At the HSE06 hybrid DFT level, Sr2InSn2 [C2/m] shows a bandgap calculated with spin–orbit coupling (SOC) of 0.00 eV.

According to r2SCAN+rVV10, an AlB2-type YSi2(10-10)/tetragonal ZrO2(001) junction (remark: this method failed a lab check: work of separation) has an ideal work of separation (W_sep) of 1.05 J/m².

According to r2SCAN+rVV10, Rb2PBr5 [I4mm] has an E_form of -1.2 eV/atom.

At the r2SCAN meta-GGA level, HgTe6 [C2] shows a mass per unit volume of 6.54 g/cm^3, a decomposition energy (negative if stable) of 16 meV per atom and a cohesive energy (E_coh) of 2.05 eV/atom.

According to r2SCAN+U, Ba2CoIr3O12 [C2/m] has a shear modulus G of 64.6 GPa, an E-modulus of 163 GPa, a lateral contraction ratio ν of 0.26, a mass per unit volume of 7.60 g/cm^3 and a modulus of hydrostatic compression of 113 GPa.

According to r2SCAN with HSE06 band edges, an Al substitutional on Si in Na5Pr4Si4O16F [I-4] has a number of unpaired electrons in the 0 charge state of 1 and a number of unpaired electrons in the -1 charge state of 0.00.

According to r2SCAN meta-GGA, Ta2MnAl3 [R-3m] has an E_form of -0.4 eV/atom.

At the r2SCAN meta-GGA level, silica [R-3] shows a bulk modulus B of 12 GPa. In the lab, SiO2 (amorphous, fused silica) shows a bulk modulus of 36.6 GPa.

According to r2SCAN meta-GGA, TaNi6Sn [P4/mmm] ((110) in-plane biaxial strain of -2%) has an a of 3.661 Å, a lattice parameter c of 7.167 Å, a mass per unit volume of 11.28 g/cm^3, a ⟨dNN⟩ of 2.526 Å, a minimum first-shell coordination distance d_min of Sn of 2.540 Å and a first-shell Sn bond distance (max.) of 2.636 Å.

According to r2SCAN meta-GGA, ordered Sr0.5Ca0.5TcO4 [I-4] has a number of electrons in occupied 4d states per Tc atom of 4.4, a Tc 4d-band center vs. VBM (occupied states) of -6.41 eV, a number of electrons in occupied 2p states per O atom of 4.9 and an O 2p-band center vs. VBM (occupied states) of -4.70 eV.

At the r2SCAN meta-GGA level, AgAu3 [I4/mmm] shows a bulk modulus B of 140 GPa.

According to DFT (PBEsol), kesterite Cu2ZnGeS4 [I-4] (remark: without LO-TO splitting) has an ω_max(Γ) of 363 cm-1.

At the r2SCAN+rVV10 level, LiTl2ScCl6 [Fm-3m] shows a CBM effective mass of 3.60 m_e.

At the r2SCAN meta-GGA level, Cu2HgSnS4 [I-42m] shows an average linear thermal expansion coefficient at 1000 K of 10.9 ppm/K and an average linear thermal expansion coefficient at 1300 K of 11.0 ppm/K.

At the r2SCAN meta-GGA level, MgReF6 [R-3] shows an average net Bader charge per Mg atom of 1.81 e, an average net Bader charge per Re atom of 2.59 e and an average net Bader charge per F atom of -0.73 e.

At the rVV10 level, HfSnS2Se2 [C2/m] shows a frequency of the lowest Γ-point optical mode (negative values denote imaginary frequencies) of 25.69 cm-1.

At the r2SCAN meta-GGA level, TaRh2Cu [Fm-3m] (remark: metallic, and in good metals electrons carry most of the heat) shows a B/G of 4.09, a longitudinal elastic wave velocity (vl) of 5.00 km/s, a transverse speed of sound of 2.15 km/s, a mean sound speed of 2.43 km/s, a Debye temperature of 299 K and a lower limit of lattice thermal conductivity of 0.88 W/(m·K).

At the r2SCAN meta-GGA level, AuAsOS [P2_1] shows a B/G of 1.85, a longitudinal elastic wave velocity (vl) of 2.08 km/s, a transverse speed of sound of 1.17 km/s, a mean sound speed of 1.30 km/s, a Debye temperature of 136 K and a lower limit of lattice thermal conductivity of 0.30 W/(m·K).

According to r2SCAN+U, the (100) Ca2Mn3O8 surface [C2/m] (Ca termination above 4 O) has a m_loc of the uppermost Mn sites of 2.61 μB.

According to r2SCAN meta-GGA, Sc4PtCu3 [R-3m] has a V/N of 17 Å³ per atom.

At the r2SCAN+rVV10 level, bismuth thiophosphate [Ibca] shows an average net Bader charge per Bi atom of 1.45 e, an average net Bader charge per P atom of 1.58 e and an average net Bader charge per S atom of -0.76 e.

At the HSE06 hybrid DFT level, Cd2Mn3O8 [C2/m] shows a highest Mn on-site moment magnitude within atom-centered spheres of 2.68 μB.

According to r2SCAN meta-GGA, Ca2NiSi [Amm2] has a dNN(Ni–Si) of 2.22 Å, a dNN(Ca–Ni) of 2.88 Å and a dNN(Ca–Si) of 2.89 Å.

At the r2SCAN+rVV10 level, TlYSn2Cl8 [P-1] shows an electric field gradient Vzz at Tl of -9.79 ×10²¹ V/m², an EFG asymmetry parameter η at the Tl site of 0.57, an electric field gradient Vzz at Y of -3.34 ×10²¹ V/m², an EFG asymmetry parameter η at the Y site of 0.37, an electric field gradient Vzz at Sn of -14.3 ×10²¹ V/m² and an EFG asymmetry parameter η at the Sn site of 0.18.

At the DFT (PBEsol) level, the (11-20) surface of NiGeO3 [R-3] (9.9 Å film) shows a largest single-site spin moment (m_max) of 1.575 μB.

At the r2SCAN meta-GGA level, Cu5Ge [R32] shows a mass per unit volume of 9.00 g/cm^3, a decomposition energy (negative if stable) of 9 meV per atom, a cohesive energy (E_coh) of 3.88 eV/atom and a N(EF) of 0.29 per eV per atom.

At the HSE06 hybrid DFT level, Au4AgIn [Cmmm] shows an E_form of -0.1 eV/atom.

According to PET-OMat-S (machine-learned potential), SrYCuSe3 [Cmcm] (remark: without LO-TO splitting) has an ω_max(Γ) of 198 cm-1.

According to r2SCAN+rVV10, RbAg3ZrSe4 [P-43m] has an E_form of -0.8 eV/atom.

According to r2SCAN+rVV10 with HSE06 band edges, a C substitutional on P in BaCaMgAsP [Cmc2_1] has a full width at half maximum of the emission band at 300 K for electron capture at charge 0 of 0.32 eV.

According to r2SCAN+rVV10 with HSE06 band edges, Cu(111) on CaO(001) (rock salt structure) has an n-type barrier height of 2.82 eV.

At the r2SCAN meta-GGA level, Nb3V3Pt2 [R32] shows a spin contribution to the total magnetic moment with SOC of 0.67 μB per formula unit.